Task: estimate the GGA-PBEsol result for Al3Sc2In2N7 (space group I4/mmm).
Answer: cell volume (Z = 2) 295.5 Å³

Task: estimate the r²SCAN result for Hg2Tl4SeS (space group P2/m).
Answer: unit-cell volume 256.9 Å³, number of formula units Z 1 and volume per atom 32.11 Å³

Task: estimate the r²SCAN result for LiMgPdAl (space group P4/nmm, No. 129).
Answer: cell volume V (8 atoms) 122.7 Å³

Task: estimate the r²SCAN result for NaMn2Si2Te6 (space group P-31c).
Answer: volume of the conventional unit cell (22 atoms) 610.9 Å³ and volume per atom 27.77 Å³

Q: What does LDA give for PdCo2S4 (space group Fd-3m, No. 227)?
A: The unit cell volume is 819.6 Å³ and the number of atoms in the cell is 56.

Q: What does PET-OMat-S (machine-learned potential) give for Ba3Sr3Mg3ZnHg2N3 (space group Pmmm, No. 47)?
A: The conventional cell volume is 403.7 Å³ and the number of formula units Z is 1.

Q: What does MACE-MPA-0 (machine-learned potential) give for RuCo2NiSi8 (space group P4/mmm, No. 123)?
A: The cell volume V is 162.8 Å³ and the number of formula units Z is 1.

Task: estimate the r²SCAN result for Ca2CuSi (space group Amm2, No. 38).
Answer: cell volume 193.1 Å³ and number of atoms in the cell 8